DFT results

- CaB₂C₆ in Fmm2, No. 42: HSE06 with spin-orbit coupling where it matters, over all directions me* 0.27 m_e
- beta-NbO(PO₄) in Pnma, No. 62: DFT-r2SCAN Vzz(Nb) 3.00 ×10²¹ V/m², Nb quadrupolar asymmetry parameter ηQ 0.26, modulus of the niobium nuclear quadrupole coupling e²Qq/h 23.2 MHz, frequency of the uppermost Nb NQR line 3.84 MHz, Vzz(P) 0.76 ×10²¹ V/m², P quadrupolar asymmetry parameter ηQ 0.99
- Na₂MnTi₂Se₆ in C2/m, No. 12: DFT-r2SCAN conduction-band effective mass along b 0.98 m_e, electron effective mass in a direction tilted 4 degrees from the a axis 1.2 m_e, electron effective mass at 4° from the normal to the ab plane 6.8 m_e
- Ca₂YZn₆ in P6/mmm, No. 191: DFT-r2SCAN interband contribution to ε2 at 0.5 eV 62, interband contribution to ε2 at 0.75 eV 42, interband contribution to ε2 at 1 eV 32, interband contribution to ε2 at 1.25 eV 24, interband contribution to ε2 at 1.5 eV 15, interband contribution to ε2 at 2 eV 7.4
- Ti₂NbPt in Fm-3m, No. 225: SevenNet-0 (machine-learned potential) vL (polycrystal) 4.385 km/s, S-wave velocity of the polycrystalline material 1.018 km/s, elastic-constant Debye temperature TD 136.6 K
- Na2ZnCdAs2 in P-4m2: DFT-HSE06 calculated Eg^dir 0.685 eV
- AuCu3-type YSn₃(110) surface in Pm-3m, No. 221, half a plane of YSn termination above 2 Sn: DFT-r2SCAN surface energy σ 0.50 J/m²
- HgZn₂BeTe₄ in I-42m, No. 121: G0W0 from r²SCAN (with r²SCAN's spin-orbit coupling added) calculated G0W0+SOC direct band gap 1.93 eV, calculated G0W0+SOC direct–fundamental gap difference 0.00 eV
- SrEuO(BO₃) in Pnma, No. 62: DFT-r2SCAN energy above hull (E_hull) 0.0 meV atom⁻¹, crystal binding energy relative to isolated atoms 6.17 eV atom⁻¹, theoretical density 5.24 g/cm3
- C₁₃H₆Cl₂N₃O₂ in P2₁/c, No. 14: rVV10 calculated Eg^dir 0.734 eV
- C₁₂H₃₆Br₂P₄Tc in I-42m, No. 121: r²SCAN+rVV10 (remark: has imaginary modes; without LO-TO splitting) highest optical phonon frequency at Γ 3163 cm-1
- MoPt₂ in Immm, No. 71, -2% (010) biaxial strain: DFT (LDA) electronic DOS in a window of about ±0.2 eV centered on the Fermi energy 0.611 states/eV per atom, mean magnitude of the group velocity on the Fermi surface 5.472 10⁵ m/s
- Li8NbO6 in P-1: DFT-r2SCAN root-mean-square displacement of Li along one axis at 298 K 0.109 Å, root-mean-square displacement of Nb along one axis at 298 K 0.061 Å, root-mean-square displacement of O along one axis at 298 K 0.080 Å
- Y₃InO₆ in R-3, No. 148, zirconium-for-yttrium substitution: DD-RSH-CAM transition level (+/−) above Ev 5.67 eV, transition level (+/−) below Ec 0.91 eV
- ScNbO4 in Pnc2: DFT-r2SCAN effective LO phonon energy ħω_LO 86 meV
- CsCl-type SmRh(110) on top of tetragonal SrHCl(001): r²SCAN+rVV10 shortest distance across the interface 2.75 Å, interface dipole 0.63 eV